| formula | symmetry | system | functional | result |
|---|---|---|---|---|
| Pd5Ag4 | I4/mmm | - | r2SCAN | E_f -0.1 eV/atom |
| Sn2SSeTe2 | P3m1 | -1% biaxial strain in the (0001) plane | r2SCAN+rVV10 | V/N 28 Å^3/atom |
| NpBeP | P63/mmc | - | r2SCAN | DOS at E_F with SOC 0.37 per eV per atom |
| Ti5Ga2C3 | R-3m | - | r2SCAN | second-order elastic constant C11 360 GPa; second-order elastic constant C12 78.9 GPa; second-order elastic constant C13 72.5 GPa; second-order elastic constant C33 305 GPa; second-order elastic constant C44 120 GPa; second-order elastic constant C14 1.1 GPa |